{"compound": "Zn2InGa6", "space_group": "C2/m", "method": "r2SCAN", "real part of the dielectric function at 633 nm": -43, "imaginary part of the dielectric constant at a wavelength of 633 nm": 31}
{"compound": "Hf3Zn2", "space_group": "P4/mmm", "method": "r2SCAN", "real part of the dielectric function at 633 nm": 4.2, "imaginary part of the dielectric constant at a wavelength of 633 nm": 23}
{"compound": "La2Rh4ZnSn3", "space_group": "P-4m2", "method": "r2SCAN", "real part of the dielectric function at 633 nm": -0.36, "imaginary part of the dielectric constant at a wavelength of 633 nm": 18}
{"compound": "PtAu6Zn10", "space_group": "P-31m", "method": "r2SCAN", "real part of the dielectric function at 633 nm": -18, "imaginary part of the dielectric constant at a wavelength of 633 nm": 18}
{"compound": "Ag5Zn3", "space_group": "P4/mmm", "method": "r2SCAN", "real part of the dielectric function at 633 nm": -17, "imaginary part of the dielectric constant at a wavelength of 633 nm": 2.6}
{"compound": "La3RuCu", "space_group": "C2/m", "method": "r2SCAN", "real part of the dielectric function at 633 nm": -1.1, "imaginary part of the dielectric constant at a wavelength of 633 nm": 24}
{"compound": "Th2Ge", "space_group": "I4/mcm", "method": "r2SCAN", "real part of the dielectric function at 633 nm": -6.7, "imaginary part of the dielectric constant at a wavelength of 633 nm": 28}
{"compound": "La2IrAgAu", "space_group": "P4/nmm", "method": "r2SCAN", "real part of the dielectric function at 633 nm": -5.9, "imaginary part of the dielectric constant at a wavelength of 633 nm": 18}